compound & space group & method & result \\
\hline
K₂ZnO₂ & I4/mmm & GGA-PBE & unit-cell volume (10 atoms) 210.5 Å³ \\
Ba₄BiAsSb₂O₁₂ & I4/mmm & MACE-MPA-0 (machine-learned potential) & unit cell volume (Z = 2) 618.3 Å³ \\
Ag₃Ga(PO₄)₂ & C2/m & r²SCAN & unit cell volume (Z = 2) 330.4 Å³ \\
AgAl3As2Se2 & Fmm2 & r²SCAN & unit cell volume (Z = 4) 756.5 Å³ \\
SnTe & R-3m & optB88-vdW & volume of the conventional unit cell (hexagonal axes, Z = 6) 438.3 Å³ \\
In₂GaBi₃ & Cm & GGA-PBEsol & cell volume V (Z = 2) 334.5 Å³ \\
Na2Eu2Ir & P-3m1 & r2SCAN+rVV10 & cell volume (Z = 1) 180.1 Å³ \\
Ge₅C & I4̄m2 & PET-OMAD-S (machine-learned potential) & cell volume 224.3 Å³; number of formula units Z 2 \\
Fe3Si & Fm-3m & GGA-PBEsol & cell volume 171.2 Å³; number of atoms in the cell 16 \\
Li₂Mg₆NiCu₆Sn₇ & R3 & r²SCAN & volume of the conventional unit cell (hexagonal axes, Z = 3) 1236 Å³ \\
Mg₃Fe₄Al₂ & P1̄ & GGA-PBE & unit cell volume (18 atoms) 268.0 Å³ \\
AuScTe₂ & R3m & PET-OMat-S (machine-learned potential) & unit cell volume (hexagonal axes, 12 atoms) 409.1 Å³ \\
MgZn5O6 & P3m1 & SevenNet-0 (machine-learned potential) & conventional cell volume (Z = 1) 148.5 Å³ \\
RbMnF₅ & C2/c & r2SCAN+U & cell volume V (28 atoms) 431.2 Å³ \\
AlBN₂ & P4̄m2 & PET-MAD-S 1.6+D3(BJ) (machine-learned potential) & cell volume (Z = 2) 63.35 Å³ \\
Ti₅Mo₃C₂N₂ & C2 & optPBE-vdW & conventional cell volume 308.7 Å³; number of atoms in the cell 24 \\
TlAsI₄ & Cmmm & PET-OMAD-S (machine-learned potential) & unit cell volume (12 atoms) 492.8 Å³ \\
BaSi(PO₄)₂ & C2/m & HSE & volume of the conventional unit cell 302.6 Å³; number of formula units Z 2 \\
Sc₄As₂O₉ & P1 & r2SCANh & cell volume 211.1 Å³; number of atoms in the cell 15; volume per atom 14.07 Å³ \\
BeGa2O4 & P-3m1 & r²SCAN & unit cell volume 127.4 Å³; number of atoms in the cell 14 \\
Sn₃I₄Br₂ & Fdd2 & r²SCAN & volume of the conventional unit cell 3110 Å³; number of atoms in the cell 72; volume per atom 43.19 Å³ \\
LuInCl₆ & C2/c & HSE06+D3 & conventional cell volume 923.0 Å³; number of formula units Z 4 \\
Ta₅Co₁₁ & P4mm & EAM (force field) & volume of the conventional unit cell (Z = 1) 202.8 Å³ \\
NaLiZnSeS & Cm & HSE & unit cell volume (20 atoms) 395.5 Å³; volume per atom 19.77 Å³ \\